DFT results

Q: What does r2SCAN+U+rVV10 fit to orders, mean field give for Cl₆FeNiRb₂ in P4/mmm?
A: The MFA antiferromagnetic transition temperature T_N by energy-mapping analysis is 390 K.

Task: estimate the r2SCAN+U fit to orders, mean field result for iron(III) oxyfluoride in Pca2₁ (transition: Néel).
Answer: MFA antiferromagnetic transition temperature T_N by energy-mapping analysis 773 K

Q: What does r2SCAN+U fit to orders, mean field give for MnB2O4 in I-4 (transition: Néel)?
A: The MFA antiferromagnetic transition temperature T_N by energy-mapping analysis is 45 K.

Task: estimate the r2SCAN+U fit to orders, mean field result for beta-CoCsO₂ (transition: Néel).
Answer: MFA antiferromagnetic transition temperature T_N by energy-mapping analysis 1074 K